Simulation summary

Compound; Space group; System; Theory; Remark; Result
KTc(SO4)2; R-3; -; DFT-r2SCAN; -; "nearest-neighbour bond length d(S–O) 1.45 Å; nearest-neighbour bond length d(Tc–O) 2.07 Å; nearest-neighbour bond length d(K–O) 2.88 Å"
half-Heusler GdPtSb; -; -; r2SCAN + SOC; -; "Gd orbital moment for magnetization along [1 1̄ 1] 0.002 Bohr magnetons; Pt orbital moment for magnetization along [1 1̄ 1] 0.015 Bohr magnetons; Gd orbital moment for magnetization along [110] 0.004 Bohr magnetons; Pt orbital moment for magnetization along [110] 0.003 Bohr magnetons"
Fr₂NaIrF₆; #225; -; DFT-HSE06; -; "calculated direct band gap 4.42 eV; bandgap calculated with spin–orbit coupling (SOC) 4.11 eV; calculated direct gap Eg,dir with spin-orbit coupling included 4.11 eV"
YAu₄Sb; #216; -; DFT-r2SCAN; -; "Au–Au nearest-neighbor distance 2.80 Å; nearest-neighbour bond length d(Au–Sb) 3.29 Å; nearest-neighbour bond length d(Y–Au) 3.29 Å"
Cu₄SiP₈; #88; V_Si⁰ defect, Si-rich conditions; DFT-r2SCAN; ends as P on Si's site beside a vacancy of P; change in net magnetic moment 0.0 Bohr magnetons
MgGa4O7; C2/c; Zn on Ga's site, site 8f at 0.12 0.44 0.71; r2SCAN with HSE06 band edges; -; emission FWHM at room temperature for electron capture in charge state 0 0.64 eV
InAl₃Te₄; #186; -; r2SCAN+rVV10; -; "in-plane (ab) electron effective mass 0.33 m_e; me*[001] 0.79 m_e"
RhCo₆Pt; #187; -; DFT-HSE06; -; net spin moment 1.69 Bohr magnetons per atom